Calculated properties

[r2SCAN] Mo3Mg (Pm-3n): unit-cell volume (8 atoms) = 126.2 Å³
[r2SCAN] half-Heusler TaFeSb (F-43m): unit-cell volume = 206.9 Å³, number of atoms in the cell = 12, volume per atom = 17.24 Å³